| formula | symmetry | system | theory | remark | electronic specific heat coefficient C_el/T [mJ/(mol K²)] | experiment |
|---|---|---|---|---|---|---|
| Al2NiY | P4/mmm | - | PBEsol+DMFT | - | 8.284 | - |
| TaTi3O8 | R-3 | - | PBEsol+DMFT | - | 31.43 | - |
| LaRhScSi2(100) | I-4m2 | t_film = 4.2 Å | PBEsol+DMFT | - | 7.780 | - |
| PtCo2Cu3 | Pm | - | PBEsol+DMFT | - | 97.08 | - |
| Pt2VMo2Se10 | P-3m1 | - | PBEsol+DMFT | - | 32.76 | - |
| PdCo4 | C2/m | - | PBEsol+DMFT | - | 112.20 | - |
| CuGa4La2Pd3 | P-4m2 | - | PBEsol+DMFT | - | 15.36 | - |
| Lu2NbVCo8 | P-4m2 | 1 + 1 superlattice | PBEsol+DMFT | - | 60.16 | - |
| CoGaNi6 | P4/mmm | - | PBEsol+DMFT | - | 122.16 | - |
| Pd2Pt2NiCu3 | P4mm | 1 + 1 superlattice | PBEsol+DMFT | - | 36.608 | - |
| V2Ga | - | (110) film, about 11 Å thick, with Al for the outermost Ga | PBEsol+DMFT | - | 17.103 | - |
| Hf2Pt2S10V | P-3m1 | - | PBEsol+DMFT | - | 47.67 | - |
| CaTiNi2 | P4/mmm | - | PBEsol+DMFT | - | 8.164 | - |
| 3R-niobium disulfide (NbS2) | R3m | - | PBEsol+DMFT | - | 7.455 | NbS2 (phase not stated): Sommerfeld coefficient 10.71 mJ/(mol K²) |
| InNi5 | P-62m | - | PBEsol+DMFT | - | 60.30 | - |
| MgCo2BiO6 | R3 | -1% biaxial strain in the (0001) plane | PBEsol+DMFT | - | 14.13 | - |
| NbNiSi | P4/nmm | - | PBEsol+DMFT | - | 7.218 | - |
| Ta2RuGe2 | P4/mbm | on the lattice of Hf2RuGe2 | PBEsol+DMFT | - | 4.245 | - |
| NiGaAs | P4/nmm | - | PBEsol+DMFT | - | 3.300 | - |
| FeIn5Y | P4/mmm | - | PBEsol+DMFT | not the ground state | 21.777 | - |
| C3NbTaV | C2 | - | PBEsol+DMFT | - | 7.104 | - |
| Fe2Se4Sr | I4/m | (001)-plane biaxial strain: +0.8% | PBEsol+DMFT | - | 30.758 | - |
| Hf3Ta2RuN6 | P3m1 | - | PBEsol+DMFT | - | 8.36 | - |
| L10 RhV | - | -1% strain applied along the [100] axis | PBEsol+DMFT | - | 7.072 | - |